Simulation summary

Crystal  Symmetry  Case  Functional  Remark  Result  measured
Ho<sub>3</sub>NdS<sub>6</sub>  P2<sub>1</sub>/m  T = 600 K  r2SCAN  -  cubic forces at classical thermal displacements percent of harmonic 24; four phonon percent of heat carrying phonons scattering 8; tunnelling percent of conductivity 15  -
D03 Ta3W  Fm-3m  -  r2SCAN  -  zero point swelling 0.18 % of volume; volume at 300 K 17.47 Å³/atom; density at 300 K 17.26 g/cm³; static bulk modulus 228 GPa; bulk modulus at 0 K 226 GPa; bulk modulus at 300 K 224 GPa  -
K6MoBr12  R-3  -  r2SCAN+rVV10  -  mean Bader charge (K) 0.85 e; mean Bader charge (Mo) 1.84 e; mean Bader charge (Br) -0.58 e  -
PdNi<sub>2</sub>Nb  P2<sub>1</sub>/m  -  r2SCAN  -  net moment 0.00 μB/atom  -
ordered Sb<sub>2</sub>Te<sub>1.5</sub>Se<sub>1.5</sub>  Cm  -  HSE06  without spin-orbit coupling  calculated band gap 0.31 eV  Sb2Te1.5Se1.5 (alloy): optical gap = 0.09 eV (optical properties)
germanium  -  substitutional bismuth  r2SCAN with HSE06 band edges  -  transition level above valence band (+1/0) 0.76 eV; transition level below conduction band (+1/0) 0.00 eV  Ge (Fd-3m): defect level below the conduction band = 12.75 meV (for Bi, donor, 1s(A1) ground state); Ge (diamond, Fd-3m): defect level below the conduction band = 0.013 eV (for Bi, shallow donor)
Zn<sub>2</sub>CaSb<sub>2</sub>  P-3m1  zinc on the calcium site, defect formation energy minimized over growth conditions  r2SCAN+rVV10 with HSE06 band edges  further charges may be stable  formation energy with Fermi level in mid gap 0.69 eV  -
Au<sub>2</sub>RhMg  I4/mmm  -  r2SCAN  -  states at the Fermi level per eV per atom of its element (Rh 4d) 1.61; states at the Fermi level per eV per atom of its element (Au 5d) 0.18  -
KHCl<sub>2</sub>  R-3m  -  r2SCAN  -  mean electron mass 0.52 m_e  -
HfCs<sub>2</sub>BrI<sub>5</sub>  I4mm  -  HSE06  -  calculated band gap 3.12 eV  -
Al<sub>3</sub>AsSb<sub>2</sub>  I-4m2  +3% [001] uniaxial strain, lateral dimensions fixed  RS-DDH  -  calculated smallest direct gap 1.325 eV  -
NiRu<sub>5</sub>  R32  cobalt atom occupying a nickel lattice site, 1 in every 4 substituted  HISS  -  density of states within about 0.4 eV of the Fermi level 0.657 states/eV per atom  -